Task: estimate the r2SCAN with HSE06 band edges result for lead replacing bismuth in monoclinic Ba2BiTaO6 (remark: The perfect crystal gains by a distortion that a defect or a carrier set off in another calculation, so it is probably unstable at 0 K, and these numbers are for the undistorted form).
Answer: 300 K emission peak width (FWHM) for capture of a CBM electron by the 0 charge state 0.67 eV

Q: What does r2SCAN with HSE06 band edges give for Zn vacancy in Zn3P2S8 in P-4n2 (site 2a at 0 0 0) (remark: further charges may be stable)?
A: The 300 K emission peak width (FWHM) for capture of a CBM electron by the -1 charge state is 0.45 eV.

Q: What does r2SCAN with HSE06 band edges give for aluminum replacing silicon in Si2ON2 (disilicon dinitride oxide) in Cmc21 (remark: further charges may be stable)?
A: The 300 K emission peak width (FWHM) for capture of a CBM electron by the 0 charge state is 0.74 eV.

Task: estimate the r2SCAN with HSE06 band edges result for Ru on Sn's site in rutile SnO2 in P42/mnm.
Answer: photoluminescence linewidth at room temperature for recombination of a valence-band hole with the defect in charge state 0 0.52 eV

Task: estimate the r2SCAN with HSE06 band edges result for Ir on Ga's site in beta-Ga2O3 in C2/m (site 4i at 0.34 0 0.19) (remark: further charges may be stable).
Answer: photoluminescence linewidth at room temperature for recombination of a valence-band hole with the defect in charge state 0 0.59 eV

Task: estimate the r2SCAN with HSE06 band edges result for a fluorine-site vacancy in SrY2F8 in C2/m (site 8j at 0.19 0.14 0.57) (remark: further charges may be stable).
Answer: photoluminescence linewidth at room temperature for recombination of a valence-band hole with the defect in charge state 0 0.84 eV

Task: estimate the r2SCAN with HSE06 band edges result for S on O's site in HfZrO4 in P21 (site 2a at 0.43 0.14 0.37) (remark: further charges may be stable).
Answer: 300 K emission peak width (FWHM) for capture of a CBM electron by the +2 charge state 0.95 eV

Task: estimate the DD-RSH-CAM result for aluminum replacing silicon in alpha-quartz silica (remark: further charges may be stable).
Answer: 300 K emission peak width (FWHM) for capture of a CBM electron by the 0 charge state 1.01 eV

Task: estimate the r2SCAN with HSE06 band edges result for zirconium replacing yttrium in YSc3O6 in Ia-3.
Answer: photoluminescence linewidth at room temperature for recombination of a valence-band hole with the defect in charge state 0 0.64 eV

Q: What does r2SCAN with HSE06 band edges give for lithium replacing magnesium in tilasite (CaMg(AsO4)F)?
A: The 300 K emission peak width (FWHM) for capture of a CBM electron by the 0 charge state is 0.81 eV.

Q: What does r2SCAN with HSE06 band edges give for zirconium replacing yttrium in Y(CN2)F in P21/m?
A: The photoluminescence linewidth at room temperature for recombination of a valence-band hole with the defect in charge state 0 is 0.62 eV.

Task: estimate the r2SCAN+rVV10 with HSE06 band edges result for fluorine replacing tellurium in chalcopyrite copper aluminum ditelluride.
Answer: photoluminescence linewidth at room temperature for recombination of a valence-band hole with the defect in charge state 0 0.40 eV

Task: estimate the r2SCAN with HSE06 band edges result for a titanium-on-lead antisite in PbTiO3 (lead titanate) in C2/c.
Answer: photoluminescence linewidth at room temperature for recombination of a valence-band hole with the defect in charge state +1 0.65 eV

Task: estimate the r2SCAN with HSE06 band edges result for a calcium-on-aluminum antisite in Ca3Al2P4 in C2/c (remark: further charges may be stable).
Answer: 300 K emission peak width (FWHM) for capture of a CBM electron by the 0 charge state 0.41 eV

Q: What does r2SCAN with HSE06 band edges give for beryllium replacing aluminum in defect-spinel aluminum sulfide (site 8e at 0 0.25 0.2) (remark: further charges may be stable)?
A: The 300 K emission peak width (FWHM) for capture of a CBM electron by the 0 charge state is 0.55 eV.

Task: estimate the r2SCAN with HSE06 band edges result for sulfur replacing chlorine in Na6CdCl8 in Fm-3m (site 24e at 0.24 0 0).
Answer: 300 K emission peak width (FWHM) for capture of a CBM electron by the 0 charge state 0.59 eV

Q: What does r2SCAN with HSE06 band edges give for an oxygen interstitial in Ba4Sn3O10 in I4/mmm (remark: further charges may be stable)?
A: The 300 K emission peak width (FWHM) for capture of a CBM electron by the +1 charge state is 0.67 eV.

Q: What does r2SCAN with HSE06 band edges give for a calcium-site vacancy in Ca3Ga2N4 in C2/c (site 4e at 0 0.1 0.25)?
A: The 300 K emission peak width (FWHM) for capture of a CBM electron by the -1 charge state is 0.45 eV.

Q: What does r2SCAN with HSE06 band edges give for Al on Si's site in BaSi2O2N2 in Pbcn (remark: further charges may be stable)?
A: The 300 K emission peak width (FWHM) for capture of a CBM electron by the 0 charge state is 0.76 eV.

Q: What does r2SCAN with HSE06 band edges give for W vacancy in Sr3W2O9 in C2/c (remark: further charges may be stable)?
A: The photoluminescence linewidth at room temperature for recombination of a valence-band hole with the defect in charge state -2 is 0.74 eV.

Q: What does r2SCAN+rVV10 with HSE06 band edges give for a lithium interstitial defect in AcCl3 (actinium chloride) in P63/m (remark: further charges may be stable)?
A: The photoluminescence linewidth at room temperature for recombination of a valence-band hole with the defect in charge state 0 is 0.55 eV.

Q: What does r2SCAN with HSE06 band edges give for an oxygen-site vacancy in brannerite-type zinc metavanadate (site 4i at 0.31 0 0.43) (remark: further charges may be stable)?
A: The photoluminescence linewidth at room temperature for recombination of a valence-band hole with the defect in charge state +1 is 0.52 eV.

Q: What does r2SCAN with HSE06 band edges give for dysprosium replacing tin in TiSn3O8 in Immm (site 2b at 0 0.5 0.5) (remark: further charges may be stable)?
A: The 300 K emission peak width (FWHM) for capture of a CBM electron by the 0 charge state is 0.65 eV.

Q: What does r2SCAN with HSE06 band edges give for a titanium interstitial in HfTiO4 (hafnium titanate) in P2/c (remark: further charges may be stable)?
A: The photoluminescence linewidth at room temperature for recombination of a valence-band hole with the defect in charge state +3 is 0.58 eV.

Q: What does r2SCAN with HSE06 band edges give for N on S's site in Mg5SeS4 in I4/mmm (site 4e at 0 0 0.3)?
A: The 300 K emission peak width (FWHM) for capture of a CBM electron by the 0 charge state is 0.61 eV.

Q: What does r2SCAN with HSE06 band edges give for Mg on Y's site in YAl7N8 in Cm (remark: further charges may be stable; Its formation energy is below zero at every Fermi level, so either the crystal takes up this defect in bulk, or a competing phase that would limit it isn't listed)?
A: The 300 K emission peak width (FWHM) for capture of a CBM electron by the 0 charge state is 0.56 eV.